| crystal | symmetry | system | method | result |
|---|---|---|---|---|
| CaYAlSiO$_{6}$ | Pc | (201) surface plane | r2SCAN | surface energy σ 1.50 J m⁻² |
| Sr$_{5}$Sn$_{2}$P$_{6}$ | Pbam | hole transport | HSE06+SOC | maximum S²σ/τ at 300 K 14 ×10¹⁰ W/(m K² s); maximum S²σ/τ at 600 K 22 ×10¹⁰ W/(m K² s); maximum S²σ/τ at 900 K 27 ×10¹⁰ W/(m K² s) |
| Li$_{3}$Ge | Fm-3m | - | r2SCAN | density of states within about 0.2 eV of the Fermi energy 0.322 states/eV per atom; average v$_{F}$ 7.765 10⁵ m/s |
| Sc$_{3}$NiC$_{4}$ | Immm | - | r2SCAN | net magnetic moment μ 0.00 μB/atom |